Computed values

Crystal; Space group; Method; Result
CH3EuO7S; P4_3, no. 78; r²SCAN+rVV10; elastic constant (C16) 3.5 GPa
C28H22N2O18Sm2; P-1, no. 2; r²SCAN+rVV10; "elastic constant (C44) 13.8 GPa; elastic constant (C55) 29.3 GPa; elastic constant (C66) 20.1 GPa; elastic constant (C14) -7.4 GPa; elastic constant (C15) 13.1 GPa; elastic constant (C16) -3.8 GPa"
ZnIn2Te2Se2; C2, no. 5; r²SCAN+rVV10; elastic constant (C46) 0.2 GPa
ordered CdTe0.75Se0.25; Pmm2, no. 25; r²SCAN+rVV10; "elastic constant (C11) 67.9 GPa; elastic constant (C12) 27.6 GPa; elastic constant (C13) 39.5 GPa; elastic constant (C22) 68.3 GPa; elastic constant (C23) 39.6 GPa; elastic constant (C33) 55.0 GPa"